Simulation summary

- cubic BiRhDy [F-43m]: DFT (r2SCAN) E_f -0.86 eV atom⁻¹